Computed values

We ran hybrid DFT (HSE06) on AlZnSbSe (Pca2₁) and found that its calculated band gap is 2.2 eV.
We ran DFT (r2SCAN) on SrCo2AsP (I4mm) and found that its atomic volume is 17 Å3/atom.
We ran DFT (r2SCAN) on CoBaTe₃ (Pnma) and found that its D_calc is 6.50 g/cm3, its E_coh per atom is 3.50 eV/atom and its DOS at EF is 0.452 per eV per atom.
When In₈NiMg₂ (P4/mmm) is calculated with DFT (r2SCAN), the magnitude of e²qQ/h at the Ni site is 0.164 MHz and the position of the highest-frequency peak in the nickel NQR spectrum is 0.082 MHz.
We ran r2SCAN+rVV10 on CuAu-ordered CuInTe2 (P-4m2) (at 300 K) and found that its lattice contribution to the thermal conductivity along a within one grain of size 100 nm is 4.7 W/m-K, its intragranular κ_lat along the b axis (grain size 100 nm) is 4.7 W/m-K and its lattice thermal conductivity along the c axis within a single 100 nm grain is 3.2 W/m-K.
When a (102̄) slab of silver tellurate (Ag₂TeO₄) (C2/c) (O-terminated, with O, O and 2 O beneath) is calculated with DFT (r2SCAN), the energy of filled surface states above the top of the valence band is 0.29 eV and the azimuthally averaged tensile surface stress is 0.4 N/m.
When TiHfGe₂Sb₂ (P4mm) is calculated with DFT (r2SCAN), the bulk elastic modulus is 108 GPa.
When Pnma Mg₂SiO₄ (100) covered by P6₃/mmc Be (0001), coincidence cell 2 is calculated with r2SCAN+rVV10, the closest atomic contact across the interface is 1.65 angstrom and the interface dipole (ID) is 2.30 eV.
When TaO (Pm-3m) is calculated with DFT (r2SCAN), the bulk elastic modulus is 284 GPa.
We ran DFT-PBEsol on Cs2CaZn2S4 (C2/m) (+2% uniaxial strain along [010]) and found that its atomic volume is 26 Å3/atom.
When Mo₅W (Cmmm) is calculated with DFT (r2SCAN), the unscreened Drude ħω_p is 8.00 eV, the smallest eigenvalue of the unscreened plasma frequency tensor is 7.93 eV, the energy of the lowest-lying plasmon is 11.12 eV, the solar absorptance αs (opaque) is 34 %, the light transmittance τv of a 10 nm layer is 14 % and the hyperbolic bandwidth is 0.00 eV.
We ran DFT (r2SCAN) on Pd₇V (I4/mmm) and found that its D_calc is 11.2 g/cm3.